Calculated properties

r2SCAN meta-GGA predicts that EuRuRhGe2 (I-4m2) has a mean imaginary dielectric constant ε₂ due to interband transitions at wavelengths of 800 to 2500 nm of 24.

DFT-LDA predicts that Al2GeS (I-42d, #122) has a single-crystal elastic constant C13 of 50.86 GPa, a single-crystal elastic constant C33 of 105.6 GPa, a single-crystal elastic constant C44 of 46.51 GPa, a ν (Hill average) of 0.277, an isotropic aggregate V_P of 6.117 km/s and a polycrystalline transverse sound velocity of 3.398 km/s.